Computed values

r2SCAN+rVV10 gives HfCsCl14 (No. 1) a cell volume V of 483.7 Å³, a number of atoms in the cell of 16 and a volume per atom of 30.23 Å³. r2SCAN gives La4FeAl (P-1) a cell volume V of 360.7 Å³ and a number of atoms in the cell of 12. PBEsol predicts that PdRh (No. 164) has a cell volume V of 56.32 Å³, a number of atoms in the cell of 4 and a volume per atom of 14.08 Å³. r2SCAN gives Co9Ti2Zr (No. 166) a cell volume V (hexagonal axes, 36 atoms) of 452.9 Å³. PBEsol predicts that Al6WTi (No. 123) has a cell volume V (Z = 1) of 120.7 Å³ and a volume per atom of 15.09 Å³. PBEsol gives Sc2AlInO6 (P21/c) a cell volume V of 210.2 Å³, a number of formula units Z of 2 and a volume per atom of 10.51 Å³. PET-OMat-S (machine-learned potential) gives PbMgS2 (I4/mcm) a cell volume V of 355.1 Å³ and a number of atoms in the cell of 16. PBEsol gives AlZr2Mg2 (No. 139) a cell volume V (10 atoms) of 206.4 Å³. PBEsol gives MoVNb2 (No. 123) a cell volume V (4 atoms) of 63.15 Å³. r2SCAN predicts that InBH4 (No. 216) has a cell volume V of 307.9 Å³, a number of formula units Z of 4 and a volume per atom of 12.83 Å³. PBEsol gives KSbF6 (No. 225) a cell volume V (Z = 4) of 740.9 Å³ and a volume per atom of 23.15 Å³. rev-vdW-DF2 predicts that PtB (No. 139) has a cell volume V of 110.8 Å³ and a number of formula units Z of 4. r2SCAN+rVV10 gives In2Te3 (No. 12) a cell volume V (Z = 4) of 650.0 Å³. rev-vdW-DF2 predicts that SnNbSSe3 (No. 8) has a cell volume V (Z = 2) of 290.0 Å³. PBEsol gives Bi (No. 194) a cell volume V (4 atoms) of 172.8 Å³. MACE-MPA-0 (machine-learned potential) gives Sn2HfPb3O9 (No. 65) a cell volume V of 423.8 Å³ and a number of formula units Z of 2. r2SCAN gives Mg2Ag3Zn2 (C2/m) a cell volume V (14 atoms) of 235.1 Å³. LDA gives Sn3PbO4 (No. 8) a cell volume V (Z = 2) of 272.4 Å³. rVV10 gives N (No. 2) a cell volume V of 76.82 Å³, a number of atoms in the cell of 4 and a volume per atom of 19.20 Å³. r2SCAN gives ScHfAu (P4mm) a cell volume V of 123.5 Å³ and a number of atoms in the cell of 6. PBE gives LaPbAlNbO6 (F-43m) a cell volume V of 493.8 Å³ and a number of formula units Z of 4. rev-vdW-DF2 gives TaLaPb2O6 (No. 25) a cell volume V (Z = 1) of 173.5 Å³. r2SCAN+rVV10 predicts that C30H26CuN4O4 (No. 2) has a cell volume V of 619.4 Å³ and a number of formula units Z of 1. r2SCAN gives MnPt (No. 123) (remark: not the ground state) a cell volume V (Z = 1) of 30.09 Å³ and a volume per atom of 15.04 Å³. PET-OMat-S (machine-learned potential) predicts that PdCu2Rh3 (No. 189) has a cell volume V of 82.36 Å³ and a number of atoms in the cell of 6. r2SCAN gives WN (Pm-3m) a cell volume V of 68.94 Å³, a number of atoms in the cell of 6 and a volume per atom of 11.49 Å³. rev-vdW-DF2 gives Sc2As (P-62m) a cell volume V (Z = 3) of 178.4 Å³. r2SCAN gives Sc2IrIn (Fm-3m) a cell volume V of 305.0 Å³, a number of formula units Z of 4 and a volume per atom of 19.06 Å³. rev-vdW-DF2 gives beta-SiC a cell volume V of 83.37 Å³, a number of atoms in the cell of 8 and a volume per atom of 10.42 Å³. r2SCAN+rVV10 predicts that IrRbS2 (No. 166) has a cell volume V (hexagonal axes) of 249.0 Å³, a number of formula units Z of 3 and a volume per atom of 20.75 Å³. r2SCAN+U predicts that Nb2SnTi3O13 (No. 10) has a cell volume V (38 atoms) of 498.6 Å³ and a volume per atom of 13.12 Å³. r2SCAN gives Zn4Pt2Ca (No. 139) a cell volume V (14 atoms) of 225.1 Å³.